Compound	Symmetry	Case	Theory	Remark	Result
tetragonal In2ZrBr6	P4/mnc	holes	r²SCAN+SOC	-	Seebeck coefficient at 900 K and a carrier concentration of 1e+18 cm⁻³ 730 uV/K; Seebeck coefficient at 900 K and a carrier concentration of 1e+19 cm⁻³ 532 uV/K; Seebeck coefficient at 900 K and a carrier concentration of 1e+20 cm⁻³ 335 uV/K; Seebeck coefficient at 900 K and a carrier concentration of 1e+21 cm⁻³ 147 uV/K
rhombohedral Bi3SbS6	R-3m	-	r²SCAN+rVV10	-	crystallographic density D_x 6.07 g/cc; ΔE vs. competing phases 43 meV/atom; cohesive energy per atom 3.27 eV/atom
orthorhombic ordered Sn0.2Ge0.4Si0.4	Imm2	neutral missing Sn atom (v(Sn)) (site 1 of 2), 30-atom cell	PBEsol	-	DOS within ~0.4 eV of E_F 0.208 states/eV per atom
La2O2Se	P-3m1	interstitial O, in the growth that favours it most	r²SCAN with HSE06 band edges	further charges may be stable	formation energy ΔE_f with the Fermi level at the center of the bandgap -0.21 eV
tetragonal ordered MnIr2Ga0.5Al0.5	P4/mmm	-	r²SCAN+rVV10	-	average volume per atom 13.6 Å3/atom
tetragonal Sc2RuCu2	I4/mmm	-	r2SCAN	-	ε_2^inter(0.5 eV) 43; ε_2^inter(0.75 eV) 42; ε_2^inter(1 eV) 35; ε_2^inter(1.25 eV) 15; ε_2^inter(1.5 eV) 17; ε_2^inter(2 eV) 18
tetragonal Sc3HfNi4	I4/mmm	-	r2SCAN	metallic, and in good metals electrons carry most of the heat	Pugh's ratio B/G 2.45; speed of longitudinal sound waves 5.18 km/s; transverse acoustic velocity 2.66 km/s; average sound speed v_avg 2.98 km/s; θ_Debye 354 K; minimum phonon thermal conductivity 0.93 W/m-K
monoclinic Ca4Al2Si2O11	C2	-	r2SCAN	-	strongest IR peak position 1083 cm^-1; infrared intensity I_IR of the strongest IR-active phonon 1227 km/mol; IR intensity summed over all modes 14502 km/mol; highest LO frequency of the IR-active modes 1142 cm^-1
rhombohedral Ga4Al3PAs6	R3m	+3% uniaxial strain along [0001]	HSE06	-	softest optical mode frequency at q = 0 (negative if unstable) 38.79 cm^-1
tetragonal Fe2Pt9Zn	P4/mmm	-	r2SCAN	-	iron 3d density of states at the Fermi energy per eV per iron atom 0.40; platinum 5d density of states at the Fermi energy per eV per platinum atom 0.82; zinc 3d density of states at the Fermi energy per eV per zinc atom 0.010
amorphous Ge0.33As0.12Se0.55	-	-	r²SCAN+rVV10	a learned potential made the glass	mass density ρ_m 4.44 g/cc
tetragonal LiZrNiIn	P4/nmm	-	PBEsol+DMFT	-	largest lasting magnetic moment of any d shell in the paramagnetic regime 0.057 μ_B; largest equal-time local magnetic moment of any d shell 1.055 μ_B; mass enhancement m*/m 1.112
perovskite CdVO3	Pnma	double counting: following, kelvin: 600	r²SCAN+DMFT at 600 K	-	magnetic-ion contribution to the states at the poorer edge of the DMFT gap (0 if there is no gap or a wide band sets it) 0.00 %
cubic Zr6AuIn	Pm-3	-	PBEsol+SOC	-	rms Fermi velocity 0.32 ×10⁶ m/s; ω_log 15 meV; root-mean-square phonon energy ħω_2 weighted by electron–phonon coupling 17 meV; λ⟨ω²⟩ 120 meV²; λ-weighted median phonon energy 16 meV; highest phonon energy ħω_max 31 meV
Cs2Be2F7	C2/m	-	HSE06	-	calculated E_g (one spin channel) 9.56 eV
Ag(111) on TaN-ended TaN(10−11) (tungsten carbide structure)	-	-	r²SCAN+rVV10	-	work of separation W_sep 1.96 J m⁻²; metal–substrate work of adhesion W_a (not exceeding 2σ_metal) 1.96 J m⁻²; angle of contact 54.4 deg; interfacial distance 2.46 Å
orthorhombic lithium gallium selenide	-	-	r2SCAN	without LO-TO splitting	highest Γ-point phonon frequency 353 cm^-1
cubic TaN(100) deposited on β-W(100)	-	-	r²SCAN+rVV10	-	work of separation W_sep 4.09 J m⁻²; shortest interatomic distance across the interface 2.14 Å; contact potential difference -2.29 eV
rhombohedral ordered CdSe0.25S0.75	R3m	N-on-S substitution (N(S)), site 3a at 0 0 0.06, in the growth that favours it most	r²SCAN+rVV10 with HSE06 band edges	further charges may be stable	E_form at the VBM (q = +3) 3.74 eV; E_form at the VBM (q = +2) 3.51 eV; E_form at the VBM (q = +1) 3.78 eV; E_form at the VBM (q = 0) 3.43 eV; E_form at the VBM (q = -1) 3.73 eV
tetragonal Ba3SiO5 (tribarium silicate)	I4/mcm	gap: HSE06, wavelength: 589, thickness: 500	r²SCAN with independent particles and HSE06's gap, at long wavelengths	-	independent-particle refractive index in the long-wavelength limit 1.844; static birefringence Δn (IPA) 0.008
tetragonal YAu2Si2	I4/mmm	-	r2SCAN	-	vibrational free energy F_vib at T = 50 K 30 meV/atom; vibrational free energy F_vib at T = 100 K 24 meV/atom; vibrational free energy F_vib at T = 200 K 1 meV/atom; vibrational free energy F_vib at T = 298 K -33 meV/atom; vibrational free energy F_vib at T = 600 K -179 meV/atom; vibrational free energy F_vib at T = 1000 K -432 meV/atom
trigonal Ti8Al2C3N3	P-3m1	Ga-on-Al substitution (Ga(Al)), 25% Ga	OFR2	-	DOS within ~0.4 eV of E_F 0.326 states/eV per atom
ZnIrAsO6	P-31c	-	r2SCAN	-	zinc 3d density of states at the Fermi energy per eV per zinc atom 0.005; iridium 5d density of states at the Fermi energy per eV per iridium atom 0.40; arsenic 4s density of states at the Fermi energy per eV per arsenic atom 0.013; arsenic 4p density of states at the Fermi energy per eV per arsenic atom 0.006; oxygen 2p density of states at the Fermi energy per eV per oxygen atom 0.062
monoclinic C4H10N4S2	P21/c	-	r²SCAN+rVV10 shifted to the HSE06 gap	-	direct absorption onset at α = 1 μm⁻¹ 5.75 eV; calculated energy difference ΔE (absorption onset minus band gap) 0.04 eV; direct absorption onset at α = 10 μm⁻¹ 5.83 eV; absorption coefficient at 589 nm from direct transitions 0.00 per μm; limiting efficiency of a 0.5-micrometre-thick solar cell based on the direct absorption spectrum 0.0 %
hexagonal molybdenum ditelluride	-	Re-on-Mo substitution (Re(Mo))	r²SCAN+rVV10 with HSE06 band edges	-	zero-phonon energy for hole capture at a centre of charge 0 0.89 eV; Franck–Condon shift for hole capture at charge 0 0.22 eV; avg. phonon energy (h⁺ capture at q = 0) 14 meV; lower bound on the HR factor for hole capture at charge 0 15.1; classical nonradiative hole-trapping barrier (defect charge 0 before capture) 0.52 eV; luminescence peak if a centre of charge 0 captures a hole radiatively 0.67 eV
K3Nd(C2O4)3·3H2O	P-1	-	r²SCAN+rVV10	4f levels left out	energy above the ground-state hull 54 meV/atom; crystallographic density D_x 2.61 g/cc
hexagonal HfAgGa	P-6m2	-	r2SCAN	-	heat of formation -0.26 eV/atom
triclinic Mg4TiN4	P-1	-	G0W0 with the Bethe-Salpeter equation (from r²SCAN)	estimated for the indirect exciton, with the direct one at 2.96 eV	calculated optical band gap (G0W0-BSE) 2.81 eV
trigonal Sn2Sb2Se5	P-3m1	-	r²SCAN+rVV10 shifted to the HSE06 gap	-	calculated energy difference ΔE (absorption onset minus band gap) 0.22 eV; direct absorption onset at α = 10 μm⁻¹ 0.97 eV; absorption coefficient at 589 nm from direct transitions 71 per μm; limiting efficiency of a 0.5-micrometre-thick solar cell based on the direct absorption spectrum 8.2 %
monoclinic CdBe2F6	C2/c	-	r2SCAN	-	conduction-band density-of-states effective mass 0.74 mₑ; effective density of states at the conduction band edge at 300 K 1.6e+19 cm⁻³; ΔE to next CB 2.15 eV; hole effective mass 3.8 mₑ; hole density-of-states effective mass 7.1 mₑ; valence band effective density of states N_v at 300 K 4.8e+20 cm⁻³
monoclinic Ti3VMo	C2/m	-	r2SCAN	-	heat of formation 0.00 eV/atom
Zr2CuZn6	P-3m1	-	r2SCAN	-	absolute value of eQV_zz/h at the copper nucleus 7.32 MHz; highest nuclear quadrupole resonance frequency of copper 3.66 MHz; Zn-site V_zz 2.55 ×10²¹ V/m²; Zn-site field-gradient asymmetry parameter 0.35; absolute value of eQV_zz/h at the zinc nucleus 7.53 MHz; highest nuclear quadrupole resonance frequency of zinc 2.21 MHz